DFT results

Task: estimate the r²SCAN+rVV10 result for Cu<sub>2</sub>InAlO<sub>4</sub> [P-3m1].
Answer: cell volume V 93.13 Å³ and number of formula units Z 1

Task: estimate the DFT-r2SCAN result for Hf<sub>2</sub>TiSb [I-42m].
Answer: volume of the conventional unit cell (32 atoms) 672.3 Å³

Task: estimate the DFT-PBEsol result for LiSc2BiO6 [R3].
Answer: unit cell volume (hexagonal axes) 356.9 Å³ and number of formula units Z 3

Task: estimate the r²SCAN+D4 result for Bi<sub>6</sub>O<sub>7</sub>Se<sub>2</sub> [C2].
Answer: unit cell volume 561.6 Å³ and number of atoms in the cell 30

Task: estimate the DFT-r2SCAN result for HoNiAl<sub>4</sub> [Cmcm].
Answer: unit cell volume 404.4 Å³ and number of atoms in the cell 24

Q: What does DFT-r2SCAN give for Au<sub>2</sub>Be [Pnnm]?
A: The conventional cell volume is 90.78 Å³ and the number of atoms in the cell is 6.

Q: What does r²SCAN+rVV10 give for Bi(BF<sub>4</sub>)F<sub>2</sub> [P-1]?
A: The unit-cell volume (Z = 2) is 232.3 Å³.

Task: estimate the DFT-r2SCAN result for NbNS [Immm].
Answer: cell volume (Z = 4) 173.7 Å³

Q: What does r²SCAN+rVV10 give for orthorhombic Ta<sub>2</sub>NiSe<sub>5</sub>?
A: The cell volume (32 atoms) is 708.2 Å³ and the volume per atom is 22.13 Å³.

Task: estimate the DFT-r2SCAN result for TiV<sub>4</sub>Cr [C2/m].
Answer: unit cell volume (Z = 2) 162.2 Å³

Q: What does DFT-r2SCAN give for TaVS<sub>5</sub> [I4mm]?
A: The cell volume is 440.5 Å³ and the number of formula units Z is 2.

Q: What does DFT-r2SCAN give for perovskite CsCaH3 [Pm-3m]?
A: The cell volume V (Z = 1) is 97.55 Å³ and the volume per atom is 19.51 Å³.

Task: estimate the DFT-r2SCAN result for Ni<sub>3</sub>Al<sub>2</sub>Sn [P-3m1].
Answer: volume of the conventional unit cell (6 atoms) 77.75 Å³ and volume per atom 12.96 Å³

Task: estimate the SevenNet-0+D3(BJ) (machine-learned potential) result for LuAl2N3 [Imm2].
Answer: unit cell volume (12 atoms) 146.4 Å³

Task: estimate the AM05 result for Au<sub>2</sub>AgZn [P4/mmm].
Answer: unit cell volume 64.02 Å³ and number of atoms in the cell 4

Q: What does DFT-r2SCAN give for InP [Cmc2<sub>1</sub>]?
A: The unit cell volume (8 atoms) is 206.1 Å³.

Task: estimate the DFT-HSE06 result for Na<sub>2</sub>HgTe<sub>2</sub> [I4/mmm].
Answer: unit cell volume 373.4 Å³, number of atoms in the cell 10 and volume per atom 37.34 Å³

Q: What does DFT-PBEsol give for V<sub>2</sub>OH<sub>4</sub> [C2/m]?
A: The unit cell volume (Z = 2) is 95.67 Å³ and the volume per atom is 6.833 Å³.

Q: What does DFT-HSE06 give for monoclinic BaCO<sub>3</sub> [P2<sub>1</sub>/m]?
A: The conventional cell volume is 158.8 Å³, the number of formula units Z is 2 and the volume per atom is 15.88 Å³.

Q: What does DFT-r2SCAN give for Pb2CrSbO6 [C2/m]?
A: The unit-cell volume (20 atoms) is 250.2 Å³ and the volume per atom is 12.51 Å³.

Task: estimate the r²SCAN+rVV10 result for Na<sub>3</sub>HoI<sub>6</sub> [C2].
Answer: unit cell volume 744.0 Å³ and number of formula units Z 2

Q: What does DFT-r2SCAN give for Cu<sub>3</sub>Bi<sub>3</sub>Te<sub>5</sub>Se [Cm] (remark: doubtful: the cells may differ in a second way, such as a distortion that only some of them made, so their differences needn't come from the stated change)?
A: The unit cell volume (24 atoms) is 691.1 Å³ and the volume per atom is 28.80 Å³.

Task: estimate the DFT-r2SCAN result for AgAlSnS<sub>4</sub> [I-4].
Answer: volume of the unit cell 338.4 Å³, number of atoms in the cell 14 and volume per atom 24.17 Å³

Task: estimate the MACE-MPA-0 (machine-learned potential) result for B2 MgAu.
Answer: volume of the unit cell (2 atoms) 35.99 Å³